First-principles data

| Formula | Symmetry | Method | Mean imaginary dielectric constant ε₂ due to interband transitions at wavelengths of 800 to 2500 nm |
|---|---|---|---|
| barium aluminum fluoride BaAlF6 | R-3m | r2SCAN | 2.6 |